crystal & symmetry & method & unit cell volume [Å³] & number of atoms in the cell \\
\hline
Na₂LiRh₃O₆ & C2/m, monoclinic & DFT (r2SCAN) & 248.4 & 24 \\